Simulation summary

Within HSE06, an interstitial Ag atom in a-La40O60 (remark: this method missed its lab check; a learned potential made the glass) is found to have a 1σ site-to-site variation in the vertical trap level above E_V, charge state change +3 to +2 of 0.25 eV, a 1σ site-to-site variation in the vertical trap level above E_V, charge state change +2 to +1 of 0.56 eV, a 1σ site-to-site variation in the vertical trap level above E_V, charge state change 0 to +1 of 0.20 eV, a 1σ site-to-site variation in the vertical trap level above E_V, charge state change 0 to -1 of 0.17 eV and a 1σ site-to-site variation in the vertical trap level above E_V, charge state change -1 to 0 of 0.15 eV.
Al vacancy in amorphous HfAl2O5 was studied in HSE06 (remark: this method missed its lab check; a learned potential made the glass), where its 1σ site-to-site variation in the vertical trap level above E_V, charge state change -2 to -3 equals 0.38 eV.